Computed values

NaGeP (space group P63mc) | r2SCAN | ρ: 3.25 g/cm³ | energy relative to the most stable decomposition products: -24 meV atom⁻¹ | cohesive energy: 3.15 eV atom⁻¹
Cs2MnBr4 (space group Pnma) | r2SCAN+rVV10 | ρ: 4.02 g/cm³ | energy relative to the most stable decomposition products: 19 meV atom⁻¹ | cohesive energy: 3.29 eV atom⁻¹ [experiment: density = 3.81 g/cm³ (orthorhombic, flotation)]
rhombohedral La2CoMnO6 | r2SCAN+U | ρ: 6.86 g/cm³ | energy relative to the most stable decomposition products: -34 meV atom⁻¹
Zn4(ClO4)(NO3)7 (space group P3) | r2SCAN+rVV10 | ρ: 2.75 g/cm³ | cohesive energy: 3.61 eV atom⁻¹